Simulation summary

With DFT (r2SCAN), we obtain for YCoGa₂ (space group Cmmm, #65) an energy of formation of -0.55 eV per atom.

Calculations on the 2D heterostructure InSe/HfS₂ with r2SCAN+rVV10 yield a binding energy of 12.7 meV/Å², a spacing of 3.38 Å and an interface dipole of -0.0546 eV.

With r2SCAN with spin–orbit coupling, we obtain for Cu₂O₃ (space group Fdd2, #43) (remark: The undoped crystal's own electrons and holes change the coefficient by 10 μV/K or more up to 10¹⁸ per cm³ at 300 K, up to 10²⁰ at 600 K and up to 10²¹ at 900 K, and the second set's often at heavier doping and lower temperature too. Those values, of which some even have their sign reversed, hang on the gap, and on giving electrons and holes the same relaxation time. r2SCAN usually makes a gap too narrow. HSE06 gives these bands a gap of 1.52 eV; The holes are so heavy that they may hop rather than move in bands, which the calculation assumes) a undoped Seebeck coefficient (a, 300 K) of -585 μV/K, a undoped Seebeck coefficient (a, 600 K) of -329 μV/K, a undoped Seebeck coefficient (a, 900 K) of -248 μV/K, a undoped Seebeck coefficient (b, 300 K) of -525 μV/K, a undoped Seebeck coefficient (b, 600 K) of -305 μV/K and a undoped Seebeck coefficient (b, 900 K) of -227 μV/K.

Calculations on Y3RhIr2Ga2Sn (space group Amm2) with DFT (r2SCAN) yield a states at Fermi level with spin-orbit coupling of 0.57 per eV per atom.